{"formula": "La2GeBr2", "sg": "R-3m", "xc": "PET-OMAD-S+D3(BJ) (machine-learned potential)", "conventional cell volume (hexagonal axes) [Å³]": 457.5, "number of atoms in the cell": 15}